C6H18F4O2P2Si in P21/c | r2SCAN+rVV10 | m_e*: 0.65 m₀
Cs2Sr3Cl8 in C2/m | hybrid DFT (HSE06) | calculated E_gap: 6.52 eV